With PBEsol+SOC, we obtain for NaLi2Ac3Sb3H3 (R3, #146) (remark: doubtful: it includes the strain energy of another functional's geometry) an energy of mixing from LiAcSbH and NaAcSbH in the P3m1 structure of 1.570 meV/atom.